[r2SCAN+rVV10] triclinic C4H6CoN14 (P-1, no. 2): computed Eg^dir = 1.34 eV
[HSE] monoclinic TlPb2InSe4 (C2/m, no. 12): computed Eg^dir = 1.07 eV